BiSbSiO₆ (space group P312); r2SCAN; net moment 0.00 μB/formula unit
CsGaCrF₆ (space group Imma); r2SCAN+U; net moment 4.00 μB/formula unit
ScPt₂Cu (space group Fm3̄m); r2SCAN; net moment 0.00 μB/formula unit
silver monofluoride (AgF) (space group F4̄3m); r2SCAN; net moment 0.00 μB/formula unit
Sc12Co7B16 (space group P6/mmm); r2SCAN (remark: the magnetic order is undecided); net moment 9.72 μB/formula unit
Er₂SiI₂ (space group R3̄m); HSE06+D3 (remark: 4f moments left out); net moment 0.00 μB/formula unit
LaMoB₄ (space group Cmmm); r2SCAN+rVV10; net moment 0.00 μB/formula unit
Gd₃GaO (space group Pm3̄m); PBEsol (remark: other calculations of this phase find no net moment); net moment 21.06 μB/formula unit
CdRhF₆ (space group R3̄); r2SCAN; net moment 1.00 μB/formula unit
Hf₃OsSi₃ (space group Cmcm); r2SCAN; net moment 0.00 μB/formula unit
FeCoNi (space group I4mm); PBEsol; net moment 4.89 μB/formula unit
VMo2NiP4 (space group P-3m1); r2SCAN; net moment 0.00 μB/formula unit
SrLu₂Al₂O₇ (space group I4/mmm); r2SCAN; net moment 0.00 μB/formula unit
Cd(HF)(AsF₆)₂ (space group P2₁/c); r2SCAN; net moment 0.00 μB/formula unit
AlO(NO₃) (space group P2₁); r2SCAN; net moment 0.00 μB/formula unit
hafnium(IV) fluoride (HfF₄) (space group P4/nbm); r2SCAN+rVV10; net moment 0.00 μB/formula unit
LiMg₂Al₉Sb₈Te₄ (space group I222); r2SCAN+rVV10; net moment 0.00 μB/formula unit
ScIrAl (space group Cmcm); r2SCAN; net moment 0.00 μB/formula unit
Mg₂CdZnS₄ (space group I4̄2m); r2SCAN+rVV10; net moment 0.00 μB/formula unit
Mg₄Ni₅Sb₄ (space group R3m); PBEsol; net moment 0.00 μB/formula unit
NdScSb (space group I4/mmm); PBEsol+SOC (remark: other calculations of this phase find no net moment); net moment 4.81 μB/formula unit
FeIr6Ga5 (space group Immm); r2SCAN; net moment 4.48 μB/formula unit
YPd₃Bi₃ (space group Pmm2); r2SCAN+rVV10; net moment 0.00 μB/formula unit
hexagonal Pd2Ge (space group P-62m); r2SCANh; net moment 0.00 μB/formula unit